First-principles data

| compound | symmetry | theory | result |
|---|---|---|---|
| NaFeAlH6 | P312, #149 | r²SCAN | minimum Fe–H interatomic distance 1.58 Å; minimum Al–H interatomic distance 1.79 Å; minimum Na–H interatomic distance 2.20 Å |
| ZnCrO4 (zinc chromate) | Cmcm, #63 | r²SCAN | minimum Cr–O interatomic distance 1.61 Å; minimum Zn–O interatomic distance 2.05 Å |
| Cs2CuH5 | I4mm, #107 | r²SCAN | minimum Cu–H interatomic distance 1.51 Å; minimum Cs–H interatomic distance 3.12 Å |
| TiCu4Zn3 | P4/mmm | r²SCAN | minimum Cu–Zn interatomic distance 2.54 Å; minimum Ti–Cu interatomic distance 2.57 Å |
| Ba6Ca3Mg | P21/m | r²SCAN | minimum Ba–Mg interatomic distance 3.80 Å; minimum Ba–Ca interatomic distance 3.98 Å; nearest-neighbour Ca–Ca distance 4.14 Å |
| Y2ScIn2 | Immm, #71 | r²SCAN | minimum Sc–In interatomic distance 2.92 Å; minimum Y–In interatomic distance 3.27 Å |
| InCrVF6 | P312, #149 | r2SCAN+U | minimum Cr–F interatomic distance 1.93 Å; minimum V–F interatomic distance 2.09 Å; minimum In–F interatomic distance 2.74 Å |
| Nd2Co2SiC | Immm | r²SCAN | minimum Co–C interatomic distance 1.78 Å; minimum Co–Si interatomic distance 2.32 Å; minimum Nd–C interatomic distance 2.60 Å |
| Ag2Hg7P8I6 | C2/m | r2SCAN+rVV10 | nearest-neighbour P–P distance 2.16 Å; minimum Hg–P interatomic distance 2.44 Å; minimum Ag–P interatomic distance 2.67 Å; minimum Ag–I interatomic distance 2.98 Å |
| CsLa2Ag3S5 | Cmcm, #63 | r2SCAN+rVV10 | minimum Ag–S interatomic distance 2.55 Å; minimum La–S interatomic distance 2.83 Å; minimum Cs–S interatomic distance 3.51 Å |
| Ba2PuO2(AsO4)2 | C2/m, #12 | r2SCAN+U | minimum As–O interatomic distance 1.67 Å; minimum Pu–O interatomic distance 1.74 Å; minimum Ba–O interatomic distance 2.63 Å |
| Fr2Cd2Te3 | C2/m | r2SCAN+rVV10 | minimum Cd–Te interatomic distance 2.77 Å; minimum Fr–Te interatomic distance 3.74 Å |
| PdAuGa | P-62m, #189 | r²SCAN | minimum Pd–Ga interatomic distance 2.54 Å; minimum Au–Ga interatomic distance 2.68 Å |
| AuUI6 | C2/m, #12 | r2SCAN+rVV10 | minimum Au–I interatomic distance 2.85 Å; minimum U–I interatomic distance 2.91 Å |
| CaNbO3 | R3c, #161 | r²SCAN | minimum Nb–O interatomic distance 2.02 Å; minimum Ca–O interatomic distance 2.37 Å |
| BaCuScSe3 | Cmcm, #63 | r²SCAN | minimum Cu–Se interatomic distance 2.42 Å; minimum Sc–Se interatomic distance 2.72 Å; minimum Ba–Se interatomic distance 3.25 Å |